r2SCAN predicts that monoclinic BiGaO3 (#7) has a cell volume (Z = 2) of 130.5 Å³.
LDA gives orthorhombic MgSe2 (#58) a cell volume of 132.5 Å³ and a number of atoms in the cell of 6.